First-principles data

compound & space group & functional & hole eff. mass (directional harmonic avg.) [m0] \\
\hline
LaIn2SbTe6 & Pm & r²SCAN & 0.551 \\